Simulation summary

1. MnPS3 (R-3), at 600 K: r²SCAN+rVV10 intragrain lattice thermal conductivity along a for a grain size of 100 nm 2.4 W/(m·K), lattice thermal conductivity κ_L of an individual 100 nm crystallite along the b axis 2.4 W/(m·K), lattice thermal conductivity κ_L of an individual 100 nm crystallite along the c axis 0.55 W/(m·K)
2. Be4Te3Se (No. 115), at 600 K: r2SCAN meta-GGA intragrain lattice thermal conductivity along a for a grain size of 100 nm 12 W/(m·K), lattice thermal conductivity κ_L of an individual 100 nm crystallite along the b axis 12 W/(m·K), lattice thermal conductivity κ_L of an individual 100 nm crystallite along the c axis 7.5 W/(m·K)
3. CaMgSe2 (No. 166), at 600 K: r2SCAN meta-GGA intragrain lattice thermal conductivity along a for a grain size of 100 nm 2.2 W/(m·K), lattice thermal conductivity κ_L of an individual 100 nm crystallite along the b axis 2.2 W/(m·K), lattice thermal conductivity κ_L of an individual 100 nm crystallite along the c axis 2.4 W/(m·K)
4. YPSe3S (No. 2), at 600 K: r²SCAN+rVV10 intragrain lattice thermal conductivity along a for a grain size of 100 nm 1.1 W/(m·K), lattice thermal conductivity κ_L of an individual 100 nm crystallite along the b axis 0.86 W/(m·K), lattice thermal conductivity κ_L of an individual 100 nm crystallite along the c axis 0.34 W/(m·K)
5. DyBi2O4I (No. 123), at 600 K: r2SCAN meta-GGA intragrain lattice thermal conductivity along a for a grain size of 100 nm 3.1 W/(m·K), lattice thermal conductivity κ_L of an individual 100 nm crystallite along the b axis 3.1 W/(m·K), lattice thermal conductivity κ_L of an individual 100 nm crystallite along the c axis 0.57 W/(m·K)
6. MgPSeS2 (No. 12), at 600 K: r²SCAN+rVV10 intragrain lattice thermal conductivity along a for a grain size of 100 nm 2.9 W/(m·K), lattice thermal conductivity κ_L of an individual 100 nm crystallite along the b axis 2.9 W/(m·K), lattice thermal conductivity κ_L of an individual 100 nm crystallite along the c axis 0.77 W/(m·K)
7. Li7SbO6 (No. 146), at 300 K: r2SCAN meta-GGA intragrain lattice thermal conductivity along a for a grain size of 100 nm 3.3 W/(m·K), lattice thermal conductivity κ_L of an individual 100 nm crystallite along the b axis 3.3 W/(m·K), lattice thermal conductivity κ_L of an individual 100 nm crystallite along the c axis 4.5 W/(m·K)
8. B8O (No. 8), at 600 K: r2SCAN meta-GGA intragrain lattice thermal conductivity along a for a grain size of 100 nm 22 W/(m·K), lattice thermal conductivity κ_L of an individual 100 nm crystallite along the b axis 20 W/(m·K), lattice thermal conductivity κ_L of an individual 100 nm crystallite along the c axis 16 W/(m·K)
9. K2Mn3(HPO3)4 (No. 166), at 300 K: r²SCAN+U intragrain lattice thermal conductivity along a for a grain size of 100 nm 2.6 W/(m·K), lattice thermal conductivity κ_L of an individual 100 nm crystallite along the b axis 2.6 W/(m·K), lattice thermal conductivity κ_L of an individual 100 nm crystallite along the c axis 1.7 W/(m·K)
10. apatite-type Sr5V3O12Br, at 300 K: r2SCAN meta-GGA intragrain lattice thermal conductivity along a for a grain size of 100 nm 0.84 W/(m·K), lattice thermal conductivity κ_L of an individual 100 nm crystallite along the b axis 0.84 W/(m·K)
11. Mn2TeS6 (No. 12), at 300 K: r²SCAN+rVV10 intragrain lattice thermal conductivity along a for a grain size of 100 nm 2.7 W/(m·K), lattice thermal conductivity κ_L of an individual 100 nm crystallite along the b axis 11 W/(m·K), lattice thermal conductivity κ_L of an individual 100 nm crystallite along the c axis 2.7 W/(m·K)
12. InAlRuO6 (P-31c), at 600 K: r2SCAN meta-GGA (remark: metallic, and in good metals electrons carry most of the heat; the lattice part leaves out scattering by electrons, so may be too high) intragrain lattice thermal conductivity along a for a grain size of 100 nm 3.7 W/(m·K), lattice thermal conductivity κ_L of an individual 100 nm crystallite along the b axis 3.7 W/(m·K), lattice thermal conductivity κ_L of an individual 100 nm crystallite along the c axis 3.1 W/(m·K)
13. Mn2CrSe3S (Cm), at 600 K: r2SCAN meta-GGA (remark: metallic, and in good metals electrons carry most of the heat; the lattice part leaves out scattering by electrons, so may be too high) intragrain lattice thermal conductivity along a for a grain size of 100 nm 0.80 W/(m·K), lattice thermal conductivity κ_L of an individual 100 nm crystallite along the b axis 1.2 W/(m·K), lattice thermal conductivity κ_L of an individual 100 nm crystallite along the c axis 0.86 W/(m·K)
14. Tb2TiO5 (Pnma), at 600 K: r2SCAN meta-GGA intragrain lattice thermal conductivity along a for a grain size of 100 nm 2.1 W/(m·K), lattice thermal conductivity κ_L of an individual 100 nm crystallite along the b axis 4.0 W/(m·K), lattice thermal conductivity κ_L of an individual 100 nm crystallite along the c axis 2.4 W/(m·K)
15. SrCaF4 (No. 141), at 600 K: r2SCAN meta-GGA intragrain lattice thermal conductivity along a for a grain size of 100 nm 2.1 W/(m·K), lattice thermal conductivity κ_L of an individual 100 nm crystallite along the b axis 2.1 W/(m·K), lattice thermal conductivity κ_L of an individual 100 nm crystallite along the c axis 2.3 W/(m·K)
16. CdPtF6 (R-3), at 300 K: r2SCAN meta-GGA intragrain lattice thermal conductivity along a for a grain size of 100 nm 2.0 W/(m·K), lattice thermal conductivity κ_L of an individual 100 nm crystallite along the b axis 2.0 W/(m·K), lattice thermal conductivity κ_L of an individual 100 nm crystallite along the c axis 2.9 W/(m·K)
17. Bi2Hg3S2Cl8 (No. 12), at 300 K: r²SCAN+rVV10 intragrain lattice thermal conductivity along a for a grain size of 100 nm 0.80 W/(m·K), lattice thermal conductivity κ_L of an individual 100 nm crystallite along the b axis 0.72 W/(m·K), lattice thermal conductivity κ_L of an individual 100 nm crystallite along the c axis 0.58 W/(m·K)
18. Ca4GeP4 (P42/nmc), at 600 K: r2SCAN meta-GGA intragrain lattice thermal conductivity along a for a grain size of 100 nm 1.6 W/(m·K), lattice thermal conductivity κ_L of an individual 100 nm crystallite along the b axis 1.6 W/(m·K), lattice thermal conductivity κ_L of an individual 100 nm crystallite along the c axis 1.3 W/(m·K)
19. CuAs2O6 (No. 12), at 300 K: r2SCAN meta-GGA intragrain lattice thermal conductivity along a for a grain size of 100 nm 12 W/(m·K), lattice thermal conductivity κ_L of an individual 100 nm crystallite along the b axis 12 W/(m·K), lattice thermal conductivity κ_L of an individual 100 nm crystallite along the c axis 5.6 W/(m·K)
20. SrZnMnF6 (No. 149), at 300 K: r²SCAN+U intragrain lattice thermal conductivity along a for a grain size of 100 nm 2.3 W/(m·K), lattice thermal conductivity κ_L of an individual 100 nm crystallite along the b axis 2.3 W/(m·K), lattice thermal conductivity κ_L of an individual 100 nm crystallite along the c axis 2.0 W/(m·K)
21. TlAcI (No. 166), at 300 K: r²SCAN+rVV10 intragrain lattice thermal conductivity along a for a grain size of 100 nm 1.9 W/(m·K), lattice thermal conductivity κ_L of an individual 100 nm crystallite along the b axis 1.9 W/(m·K), lattice thermal conductivity κ_L of an individual 100 nm crystallite along the c axis 0.40 W/(m·K)
22. ZnSiSb2 (I-42d), at 300 K: r²SCAN+rVV10 intragrain lattice thermal conductivity along a for a grain size of 100 nm 7.3 W/(m·K), lattice thermal conductivity κ_L of an individual 100 nm crystallite along the b axis 7.3 W/(m·K), lattice thermal conductivity κ_L of an individual 100 nm crystallite along the c axis 5.8 W/(m·K)
23. CoCrS2 (No. 115), at 600 K: r²SCAN+rVV10 (remark: metallic, and in good metals electrons carry most of the heat; the lattice part leaves out scattering by electrons, so may be too high) intragrain lattice thermal conductivity along a for a grain size of 100 nm 8.9 W/(m·K), lattice thermal conductivity κ_L of an individual 100 nm crystallite along the b axis 8.9 W/(m·K), lattice thermal conductivity κ_L of an individual 100 nm crystallite along the c axis 0.84 W/(m·K)
24. krieselite (Al2GeO4F2), at 600 K: r2SCAN meta-GGA intragrain lattice thermal conductivity along a for a grain size of 100 nm 6.6 W/(m·K), lattice thermal conductivity κ_L of an individual 100 nm crystallite along the b axis 6.8 W/(m·K), lattice thermal conductivity κ_L of an individual 100 nm crystallite along the c axis 6.9 W/(m·K)